Calculated properties

Within r2SCAN+rVV10, K8I3Br4Cl [R-3m] is found to have a volume of 37.4 Å³/atom. Cs₃LuBrCl₅ [P1] was studied in HSE06, where its volume equals 39.7 Å³/atom. TaSe₂ [R-3m] (-2.25% [11-20] uniaxial strain) was studied in r2SCAN+D3(BJ), where its lattice constant c equals 19.30 Å, its density equals 8.504 g/cm³, its mean distance to the nearest neighbour equals 2.581 Å, its shortest distance from Se to its first shell of neighbours equals 2.581 Å, its longest distance from Se to its first shell of neighbours equals 2.592 Å and its mean transverse strain equals 0.393 %. As measured, unstrained TaSe2 (CdCl2 type, R-3m) has a = 3.446, c = 19.101 Å (X-ray powder diffraction) and a density of 8.593 g/cm³ (powder, X-ray density). Sc₃Zr₂TiN₆ [C2/m] was studied in r2SCAN, where its nearest neighbours (Sc–N) equals 2.20 Å, its nearest neighbours (Ti–N) equals 2.20 Å and its nearest neighbours (Zr–N) equals 2.21 Å. Within r2SCAN, Ba2CuNiMn2N3 [Immm] is found to have a volume of 16.6 Å³/atom. InGa5AsBi5 [P3m1] was studied in r2SCAN, where its volume equals 31.4 Å³/atom. Within r2SCAN+U, SrMg30NiO32 [P4/mmm] is found to have an electrons per atom (filled shells, Ni 3d) of 8.2, a band centre from the valence band top (filled shells, Ni 3d) of -2.69 eV, an electrons per atom (filled shells, O 2p) of 5.5 and a band centre from the valence band top (filled shells, O 2p) of -2.73 eV. Within HSE06, Zn₃MoN₄ [Pmn2₁] is found to have a calculated least direct gap of 3.56 eV and a calculated band gap with spin-orbit coupling of 3.28 eV.